compound; symmetry; method; remark; result
Sr₃Rb₂I₈; R3̄m; DFT-r2SCAN; -; unit cell volume (hexagonal axes, 39 atoms) 2063 Å³
SrSiOSe₂; P2₁2₁2₁; r2SCANh; -; unit cell volume (Z = 4) 472.9 Å³
SnI₂O₃S₂; P3₁21; r2SCAN+D3(BJ); -; unit cell volume (Z = 3) 617.4 Å³
CuAl2-type NiZr₂; -; PET-OMat-S (machine-learned potential); -; "unit cell volume 221.4 Å³; number of atoms in the cell 12"
La₂O₂BrI; P4mm; PBEsol+D3(BJ); doubtful: it relaxed to a cell whose proportions differ from the given one's by over 8%; "unit cell volume 130.2 Å³; number of atoms in the cell 6"
Al₂Cd₄AgIr; R3m; DFT-PBEsol; -; "unit cell volume (hexagonal axes) 463.5 Å³; number of formula units Z 3"
δ′-Al₃Li; -; DFT (LDA); -; "unit cell volume 62.43 Å³; number of formula units Z 1"
Cu2InSb; P4/mmm; PET-OMat-S (machine-learned potential); -; "unit cell volume (Z = 1) 74.44 Å³; volume per atom 18.61 Å³"